TaCu2Se4 (P-42m); HSE06; theoretical band gap: 0.00 eV